We ran r2SCAN meta-GGA on HfPd₅Zn₄ (P4/mmm, tetragonal) and found that its average volume per atom is 14.7 A^3/atom.
When Na₃PTe₄ (I-43m, cubic) is calculated with r²SCAN+rVV10, the Fermi-level DOS including spin-orbit effects is 0.03 per eV per atom.
We ran r2SCAN meta-GGA on Ta₂Fe₃Ge (P6₃/mmc, hexagonal) and found that its mean Bader atomic volume of tantalum is 15.0 Å³, its mean Bader atomic volume of iron is 12.2 Å³ and its mean Bader atomic volume of germanium is 15.3 Å³.
When V(Sb) in double perovskite Sr₂YSbO₆ is calculated with DD-RSH-CAM (remark: further charges may be stable), the trap level Et − Ev (5−/−) is 3.68 eV and the trap depth Ec − Et (5−/−) is 3.65 eV.
We ran r2SCAN meta-GGA on Ni5RuAl6 (Cmmm) and found that its real part ε1 of the complex permittivity for 633 nm light is -1.1 and its imaginary part of the relative permittivity at 633 nm is 10.
We ran r2SCAN meta-GGA on a sheet of Hf2TaSSe5 (remark: doubtful) and found that its WF is 4.98 eV.
We ran r²SCAN+U on a neutral O vacancy in TaVO4 (I41md) (site 8b at 0 0.3 0.48, O-rich) and found that its ΔM_tot is 2 Bohr magnetons.
We ran r2SCAN meta-GGA on NiIr₇ (Fm-3m, cubic) and found that its volume dependence of the magnetic moment, ∂ln m/∂ln V is 0.92 and its hydrostatic bulk modulus is 350 GPa.
We ran HSE06 hybrid DFT on K3AgMn2Cl9 (P-3m1) and found that its calculated energy gap for one spin direction is 5.21 eV.
We ran DD-RSH-CAM on Ge(Zr) in CaZrGeO₅ (P-1, triclinic) (position 1a, x/a = 0, y/b = 0, z/c = 0) and found that its trap level Et − Ev (+/2+) is 0.50 eV, its trap depth Ec − Et (+/2+) is 6.83 eV, its trap level Et − Ev (0/+) is 2.39 eV and its trap depth Ec − Et (0/+) is 4.93 eV.
We ran r2SCAN meta-GGA on Y₂NiPd₃Al₄ (P-4m2, tetragonal) and found that its imaginary part of the interband dielectric function at 0.5 eV is 92, its imaginary part of the interband dielectric function at 0.75 eV is 38, its imaginary part of the interband dielectric function at 1 eV is 23, its imaginary part of the interband dielectric function at 1.25 eV is 17, its imaginary part of the interband dielectric function at 1.5 eV is 15 and its imaginary part of the interband dielectric function at 2 eV is 9.7.
When AgCu₂PSe₄ (I-42m, tetragonal) is calculated with DD-r²SCANH with spin-orbit coupling, the calculated Eg is 1.02 eV.
When wurtz-stannite Ag₂ZnSiS₄ is calculated with r2SCAN meta-GGA, the rms displacement u_rms of Ag along [100] at T = 298 K is 0.200 Å, the square root of the b-axis mean-square displacement of Ag at 298 K is 0.146 Å, the root-mean-square displacement of silver along the c axis at 298 K is 0.145 Å, the rms displacement u_rms of Zn along [100] at T = 298 K is 0.118 Å, the square root of the b-axis mean-square displacement of Zn at 298 K is 0.122 Å and the root-mean-square displacement of zinc along the c axis at 298 K is 0.123 Å.
When V₃Cr₂Al (P4/mmm, tetragonal) is calculated with SevenNet-l3i5 (machine-learned potential), the average volume per atom is 13.2 A^3/atom.
We ran r2SCAN meta-GGA on HfRhAu₂ (Pmmn, orthorhombic) and found that its minimum Au–Au interatomic distance is 2.72 Å and its shortest Hf–Rh bond length is 2.74 Å.
When CsNpSe₂ (P6₃/mmc, hexagonal) is calculated with r²SCAN+rVV10 shifted to the HSE06 gap, the static index of refraction (electronic only) is 2.42, the electronic contribution to the dielectric constant is 5.86, the index of refraction at 589 nm is 2.76, the long-wavelength birefringence is 0.389, the birefringence Δn at 589 nm is 0.873 and the direct absorption edge (α = 1 μm⁻¹) is 1.57 eV.